compound; symmetry; method; smallest direct gap of the r2SCAN band structure underlying the model [eV]; experiment
LiGaPo2; I-42d, no. 122; r2SCAN; 1.15; -
K2TlInS4; I-42m, no. 121; r2SCAN; 2.09; -
kesterite Cu2ZnSiTe4; -; r2SCAN; 0.96; Cu2ZnSiTe4 (tetragonal, I-42m): band gap 1.47 eV